| Crystal | Theory | Remark | n(633 nm) |
|---|---|---|---|
| amorphous indium tin zinc gallium oxide (Sn/(In+Sn+Zn+Ga) = 0.25, Zn/(In+Sn+Zn+Ga) = 0.14, Ga/(In+Sn+Zn+Ga) = 0.05) | r2SCAN with HSE06's shift | a learned potential made the glass | 2.103 |
| amorphous In89Hf11 oxide | r2SCAN with HSE06's shift | a learned potential made the glass | 2.113 |